DFT results

With r2SCAN+U+rVV10, we obtain for Cl6 Cr1 Mn1 Sn1 (#9) an atomic volume of 24.9 Å^3/atom. With r2SCAN, we obtain for pyrochlore Er2Ru2O7 an Er-projected ⟨ωph⟩ of 122 cm⁻¹, a Ru-projected ⟨ωph⟩ of 249 cm⁻¹ and an O-projected ⟨ωph⟩ of 447 cm⁻¹.